Calculated properties

Task: estimate the DFT-r2SCAN result for RhNb<sub>2</sub>Zr<sub>2</sub> (#139).
Answer: room-temperature resistivity 36.0 μΩ-cm

Task: estimate the DFT-r2SCAN result for ZnRh<sub>2</sub>Ti (#47).
Answer: room-temperature resistivity 18.7 μΩ-cm

Q: What does DFT-PBEsol give for Be<sub>4</sub>Hf<sub>3</sub>LuGe<sub>3</sub>Si (#187)?
A: The room-temperature resistivity is 15.6 μΩ-cm.

Q: What does DFT-r2SCAN give for NiLa<sub>2</sub>Si<sub>3</sub> (#25) (lattice parameters set to Sr<sub>2</sub>NiSi<sub>3</sub> values)?
A: The room-temperature resistivity is 68.8 μΩ-cm.